Simulation summary

rhombohedral CaBi3O6 [R-3], holes by r2SCAN + spin-orbit coupling (remark: The undoped crystal's own electrons and holes change the coefficient by 10 μV/K or more up to 10²¹ per cm³ at 300 K, up to 10²¹ at 600 K and up to 10²¹ at 900 K, and the second set's often at heavier doping and lower temperature too. Those values hang on the overlap, and on giving electrons and holes the same relaxation time. r2SCAN can close a real gap. HSE06 gives these bands no gap) -> absolute Seebeck coefficient S(T = 300 K) at doping level N = 1e+18 cm⁻³ 10 uV/K, absolute Seebeck coefficient S(T = 300 K) at doping level N = 1e+19 cm⁻³ 10 uV/K, absolute Seebeck coefficient S(T = 300 K) at doping level N = 1e+20 cm⁻³ 9 uV/K, absolute Seebeck coefficient S(T = 300 K) at doping level N = 1e+21 cm⁻³ 4 uV/K
monoclinic C10H8ClN3O4 [P21] by r2SCAN+rVV10 -> electron DOS effective mass 10 m0, effective conduction band density of states (300 K) 8.4e+20 cm⁻³, spacing of the two lowest CBs 0.00 eV, valence-band hole effective mass 12 m0, m_h* (DOS) 9.4 m0, effective density of states at the valence band edge at 300 K 7.2e+20 cm⁻³
Ba2Cu2As3 [Cmcm] by r2SCAN+rVV10 -> number of electrons in occupied 5p states per Ba atom 6.0, DOS-weighted average of E − E_F over occupied Ba 5p states -13.46 eV, number of electrons in occupied 3d states per Cu atom 9.8, DOS-weighted average of E − E_F over occupied Cu 3d states -2.94 eV, number of electrons in occupied 4s states per As atom 1.7, DOS-weighted average of E − E_F over occupied As 4s states -10.64 eV
monoclinic Ba2SrUO6 [P21/c], carriers: electrons by DFT-HSE06 -> assured electron density-of-states effective mass (HSE06, without SOC) 11.08 m0, N_v*K* (electrons, HSE06 w/o SOC) 0.10, assured electron complexity factor (HSE06, no SOC) 0.10, minimum vertical separation between the two lowest conduction bands near the CBM (HSE06 without SOC) 0.00 eV, minimum direct CB1–CB2 splitting near the conduction band bottom (HSE06, SOC neglected, up to 5 eV) 0.00 eV
monoclinic Co(BF4)F [C2/c], (110) surface, top layer F, then BF by r2SCAN+U -> perpendicular relaxation of the outermost fluorine atoms away from the slab's central plane -0.01 Å
Sr5MnN5 [C2/m] by DFT-r2SCAN -> electron population outside the atomic regions per formula unit 0.33
hexagonal WCoP2 [P63/mmc] by PBEsol + spin-orbit coupling -> intrinsic resistivity at 300 K 27.0 micro-ohm cm
tetragonal WMo2Pt [P42/mmc] by DFT-PBEsol -> D(E) averaged from about 0.2 eV below to about 0.2 eV above E_F 0.917 states/eV per atom, shear modulus (VRH average) 103.2 GPa, Young's modulus (Voigt–Reuss–Hill average) 277.7 GPa, C11 558.5 GPa, C12 174.9 GPa, C13 168.4 GPa